Calculated properties

[r2SCAN] monoclinic Y4MnFe2AlO12 (P21/c): bulk modulus K = 191 GPa
[r2SCAN] monoclinic Ca2YNbO6 (P21/c): bulk modulus K = 151 GPa
[r2SCAN] rhombohedral Sc6Ni12Cu6Ga14Ge (R3): bulk modulus K = 137 GPa
[r2SCAN] tetragonal PtNi2CuTi4 (P4mm): bulk modulus K = 168 GPa
[r2SCAN+rVV10] triclinic Cu2Au2Se7 (P-1): bulk modulus K = 23 GPa
[r2SCAN+rVV10] NaCaB5O6(OH)6·5H2O (P-1): bulk modulus K = 44 GPa
[r2SCAN] tetragonal ZrFeCoGe2 (I-4m2): bulk modulus K = 147 GPa
[r2SCAN+rVV10] orthorhombic BaSI (Immm): bulk modulus K = 21 GPa